Computed values

SCAN run on FePd (Pm3̄m) (remark: not the ground state) finished: net magnetic moment = 3.54 μB/formula unit
r²SCAN run on GeO₇Zr₃ (C2/c) finished: net magnetic moment = 0.00 μB/formula unit
GGA-PBEsol run on Cl₆FeSc (R3) (remark: another spin order may be lower) finished: net magnetic moment = 5.00 μB/formula unit
r²SCAN run on GaHfLiPt (F4̄3m) finished: net magnetic moment = 0.00 μB/formula unit
rSCAN run on Cd₂Ru (P4/mmm) finished: net magnetic moment = 0.49 μB/formula unit
r2SCAN+U run on MnNbO4 (I41md) finished: net magnetic moment = 0.00 μB/formula unit
r2SCAN+rVV10 run on Cu₂MgO₄ (C2/m) finished: net magnetic moment = 0.00 μB/formula unit
r²SCAN run on WNi6Al (P4/mmm) finished: net magnetic moment = 0.00 μB/formula unit
r2SCAN+U run on CrCuF₆ (P222₁) finished: net magnetic moment = 0.00 μB/formula unit
r²SCAN run on CsIn₃ (I4̄m2) finished: net magnetic moment = 0.00 μB/formula unit
BEEF-vdW run on BaReOs3Si4 (Cm) finished: net magnetic moment = 0.00 μB/formula unit
r²SCAN run on F₆KTl₂Y (Fm3̄m) finished: net magnetic moment = 0.00 μB/formula unit
GGA-PBEsol run on Cu₃MnN (Pm3̄m) (remark: another spin order may be lower) finished: net magnetic moment = 3.87 μB/formula unit
r²SCAN run on In₃RhSc₆ (P2₁/m) finished: net magnetic moment = 0.00 μB/formula unit
r2SCAN+U run on AlVO2(BO3) (P-1) (remark: the magnetic order is undecided) finished: net magnetic moment = 1.00 μB/formula unit
revM11 run on NaMnCl3 (R-3) (remark: other calculations of this phase find no net moment) finished: net magnetic moment = 5.0 μB/formula unit